Within PBE-1/2 on Cl 3p, Lu 4f and O 2p, LuOCl [R-3m] (shells: Cl 3p Lu 4f O 2p) is found to have an excess of the least direct gap over the band gap in PBE-1/2 on Cl 3p, Lu 4f and O 2p of 0.07 eV.